Simulation summary

Q: What does PBEsol+DMFT give for MgMo2Si2 (P4/mbm)?
A: The electronic heat capacity coefficient is 2.430 mJ/(mol K²).

Task: estimate the r2SCAN meta-GGA result for Y2NiAl7 (I41md).
Answer: convex hull distance ΔE_hull 76 meV per atom, E_coh 4.27 eV/atom, density of states at the Fermi level 0.23 per eV per atom, Sommerfeld constant without mass enhancement 5.3 mJ/(mol K²) and ρ 3.79 g cm⁻³

Q: What does GGA-PBEsol give for Mg4Pt3AuSb4 (P-43m)?
A: The average linear thermal expansion coefficient at 300 K is 11.78 ×10⁻⁶ K⁻¹, the average Grüneisen parameter at 300 K is 1.776, the C_p(300 K) is 292.6 J/(mol K) and the standard entropy at 298.15 K is 441.7 J/(mol K).

Task: estimate the r2SCAN meta-GGA result for Ga₂Zn₃Mg₂ (C2/m).
Answer: convex hull distance ΔE_hull 84 meV per atom, E_coh 1.99 eV/atom, density of states at the Fermi level 0.25 per eV per atom, Sommerfeld constant without mass enhancement 4.13 mJ/(mol K²) and ρ 5.22 g cm⁻³